Simulation summary

orthorhombic Ac3Au2 (space group Pnma)
functional: r²SCAN
mean atomic volume: 34.5 Å³/atom

monoclinic Hf3Se4Te2 (space group C2/m)
functional: r²SCAN+D3(BJ)
mean atomic volume: 27.4 Å³/atom

orthorhombic TaNiP2 (space group Pnma)
functional: r²SCAN
mean atomic volume: 13.6 Å³/atom

tetragonal BaYAu2 (space group P4/mmm)
functional: HSE06
mean atomic volume: 27.1 Å³/atom